Calculated properties

Within r2SCAN, Zr<sub>2</sub>Ta intermetallic [Cm] is found to have a reflectance (λ = 450 nm) of 49 %, a reflectance (λ = 550 nm) of 52 %, a reflectance (λ = 633 nm) of 59 % and a reflectance (λ = 650 nm) of 60 %.